Computed values

When Y4Ga2C in I4/mmm, tetragonal is calculated with DFT (r2SCAN), the 4d-projected local density of states at the Fermi level per eV per yttrium atom is 0.089, the 4s-projected local density of states at the Fermi level per eV per gallium atom is 0.001, the 4p-projected local density of states at the Fermi level per eV per gallium atom is 0.084 and the 2p-projected local density of states at the Fermi level per eV per carbon atom is 0.009.

We ran DFT (r2SCAN) on Sr2MgCu3Sn4 in P-4m2, tetragonal and found that its 4d-projected local density of states at the Fermi level per eV per strontium atom is 0.30, its 3d-projected local density of states at the Fermi level per eV per copper atom is 0.13, its 5s-projected local density of states at the Fermi level per eV per tin atom is 0.051 and its 5p-projected local density of states at the Fermi level per eV per tin atom is 0.55.

When Hf3CuGa3 in C2/m, monoclinic is calculated with DFT (r2SCAN), the 5d-projected local density of states at the Fermi level per eV per hafnium atom is 1.11, the 3d-projected local density of states at the Fermi level per eV per copper atom is 0.19, the 4s-projected local density of states at the Fermi level per eV per gallium atom is 0.012 and the 4p-projected local density of states at the Fermi level per eV per gallium atom is 0.20.

When Ba2PtIn in Cm, monoclinic is calculated with r²SCAN+rVV10, the 5d-projected local density of states at the Fermi level per eV per barium atom is 0.81, the 5d-projected local density of states at the Fermi level per eV per platinum atom is 0.28, the 5s-projected local density of states at the Fermi level per eV per indium atom is 0.063 and the 5p-projected local density of states at the Fermi level per eV per indium atom is 0.93.

We ran r²SCAN+rVV10 on AuGa4Se7 in Pmn2_1, orthorhombic and found that its 5d-projected local density of states at the Fermi level per eV per gold atom is 0.47, its 4s-projected local density of states at the Fermi level per eV per gallium atom is 0.007, its 4p-projected local density of states at the Fermi level per eV per gallium atom is 0.026 and its 4p-projected local density of states at the Fermi level per eV per selenium atom is 0.52.

When Mg2PdPt5 in Pbam, orthorhombic is calculated with DFT (r2SCAN), the 4d-projected local density of states at the Fermi level per eV per palladium atom is 0.95 and the 5d-projected local density of states at the Fermi level per eV per platinum atom is 1.03.

We ran DFT (r2SCAN) on YMgCuZn in F-43m and found that its 4d-projected local density of states at the Fermi level per eV per yttrium atom is 0.99, its 3d-projected local density of states at the Fermi level per eV per copper atom is 0.10 and its 3d-projected local density of states at the Fermi level per eV per zinc atom is 0.010.

We ran DFT (r2SCAN) on NbFeCo in Imma, orthorhombic and found that its 4d-projected local density of states at the Fermi level per eV per niobium atom is 1.07, its 3d-projected local density of states at the Fermi level per eV per iron atom is 0.55 and its 3d-projected local density of states at the Fermi level per eV per cobalt atom is 0.64.

When ZnGa12Al6 in R-3, rhombohedral is calculated with DFT (r2SCAN), the 3d-projected local density of states at the Fermi level per eV per zinc atom is 0.017, the 4s-projected local density of states at the Fermi level per eV per gallium atom is 0.11, the 4p-projected local density of states at the Fermi level per eV per gallium atom is 0.31 and the 3p-projected local density of states at the Fermi level per eV per aluminum atom is 0.23.

When Mn4ZnGeN2 in P-6m2, hexagonal is calculated with DFT (r2SCAN), the 3d-projected local density of states at the Fermi level per eV per manganese atom is 0.53, the 3d-projected local density of states at the Fermi level per eV per zinc atom is 0.008, the 4s-projected local density of states at the Fermi level per eV per germanium atom is 0.053, the 4p-projected local density of states at the Fermi level per eV per germanium atom is 0.25 and the 2p-projected local density of states at the Fermi level per eV per nitrogen atom is 0.21.

We ran DFT (r2SCAN) on V15WFe4 in P4/mmm, tetragonal and found that its 3d-projected local density of states at the Fermi level per eV per vanadium atom is 0.89, its 5d-projected local density of states at the Fermi level per eV per tungsten atom is 0.45 and its 3d-projected local density of states at the Fermi level per eV per iron atom is 0.47.

When BiSn4TeSe2 in P2/m is calculated with r²SCAN+rVV10, the 6s-projected local density of states at the Fermi level per eV per bismuth atom is 0.020, the 6p-projected local density of states at the Fermi level per eV per bismuth atom is 0.77, the 5s-projected local density of states at the Fermi level per eV per tin atom is 0.18, the 5p-projected local density of states at the Fermi level per eV per tin atom is 0.22, the 5s-projected local density of states at the Fermi level per eV per tellurium atom is 0.015 and the 5p-projected local density of states at the Fermi level per eV per tellurium atom is 0.23.

We ran r²SCAN+rVV10 on Ba3Au3P2 in Cmcm, orthorhombic and found that its 5d-projected local density of states at the Fermi level per eV per barium atom is 0.41, its 5d-projected local density of states at the Fermi level per eV per gold atom is 0.035 and its 3p-projected local density of states at the Fermi level per eV per phosphorus atom is 0.23.

We ran DFT (r2SCAN) on Zr5Pt in P4/mmm, tetragonal and found that its 4d-projected local density of states at the Fermi level per eV per zirconium atom is 1.06 and its 5d-projected local density of states at the Fermi level per eV per platinum atom is 0.20.

We ran r²SCAN+rVV10 on BaSnTe2F in P4/nmm and found that its 5d-projected local density of states at the Fermi level per eV per barium atom is 0.084, its 5s-projected local density of states at the Fermi level per eV per tin atom is 0.33, its 5p-projected local density of states at the Fermi level per eV per tin atom is 0.16, its 5s-projected local density of states at the Fermi level per eV per tellurium atom is 0.008, its 5p-projected local density of states at the Fermi level per eV per tellurium atom is 0.69 and its 2p-projected local density of states at the Fermi level per eV per fluorine atom is 0.011.

We ran DFT (r2SCAN) on Ca2Pt2In3Sn in Cm, monoclinic and found that its 3d-projected local density of states at the Fermi level per eV per calcium atom is 0.27, its 5d-projected local density of states at the Fermi level per eV per platinum atom is 0.16, its 5s-projected local density of states at the Fermi level per eV per indium atom is 0.051, its 5p-projected local density of states at the Fermi level per eV per indium atom is 0.34, its 5s-projected local density of states at the Fermi level per eV per tin atom is 0.046 and its 5p-projected local density of states at the Fermi level per eV per tin atom is 0.31.

When LaYSc2Se4 in P2/m, monoclinic is calculated with DFT (r2SCAN), the 5d-projected local density of states at the Fermi level per eV per lanthanum atom is 0.74, the 4f-projected local density of states at the Fermi level per eV per lanthanum atom is 0.24, the 4d-projected local density of states at the Fermi level per eV per yttrium atom is 0.83, the 3d-projected local density of states at the Fermi level per eV per scandium atom is 1.14 and the 4p-projected local density of states at the Fermi level per eV per selenium atom is 0.071.

When Hf6Co7Al16 in Fm-3m, cubic is calculated with DFT (r2SCAN), the 5d-projected local density of states at the Fermi level per eV per hafnium atom is 0.88, the 3d-projected local density of states at the Fermi level per eV per cobalt atom is 0.86 and the 3p-projected local density of states at the Fermi level per eV per aluminum atom is 0.23.

When Sn4SbTe7 in P-3m1, trigonal is calculated with r²SCAN+rVV10, the 5s-projected local density of states at the Fermi level per eV per tin atom is 0.26, the 5p-projected local density of states at the Fermi level per eV per tin atom is 0.12, the 5s-projected local density of states at the Fermi level per eV per antimony atom is 0.099, the 5p-projected local density of states at the Fermi level per eV per antimony atom is 0.21, the 5s-projected local density of states at the Fermi level per eV per tellurium atom is 0.013 and the 5p-projected local density of states at the Fermi level per eV per tellurium atom is 0.47.

When MgIn4Sn5 in P4/mmm, tetragonal is calculated with DFT (r2SCAN), the 5s-projected local density of states at the Fermi level per eV per indium atom is 0.14, the 5p-projected local density of states at the Fermi level per eV per indium atom is 0.27, the 5s-projected local density of states at the Fermi level per eV per tin atom is 0.071 and the 5p-projected local density of states at the Fermi level per eV per tin atom is 0.50.

When AgIn2Ga in Amm2, orthorhombic is calculated with DFT (r2SCAN), the 4d-projected local density of states at the Fermi level per eV per silver atom is 0.060, the 5s-projected local density of states at the Fermi level per eV per indium atom is 0.13, the 5p-projected local density of states at the Fermi level per eV per indium atom is 0.31, the 4s-projected local density of states at the Fermi level per eV per gallium atom is 0.086 and the 4p-projected local density of states at the Fermi level per eV per gallium atom is 0.36.

When Pd2AuZn3 in P4/mmm, tetragonal is calculated with DFT (r2SCAN), the 4d-projected local density of states at the Fermi level per eV per palladium atom is 0.17, the 5d-projected local density of states at the Fermi level per eV per gold atom is 0.075 and the 3d-projected local density of states at the Fermi level per eV per zinc atom is 0.006.

When NiAgAu in P4/nmm is calculated with DFT (r2SCAN), the 3d-projected local density of states at the Fermi level per eV per nickel atom is 1.25, the 4d-projected local density of states at the Fermi level per eV per silver atom is 0.038 and the 5d-projected local density of states at the Fermi level per eV per gold atom is 0.12.

We ran DFT (r2SCAN) on ZrIr2Zn in P4/mmm and found that its 4d-projected local density of states at the Fermi level per eV per zirconium atom is 0.16, its 5d-projected local density of states at the Fermi level per eV per iridium atom is 0.58 and its 3d-projected local density of states at the Fermi level per eV per zinc atom is 0.005.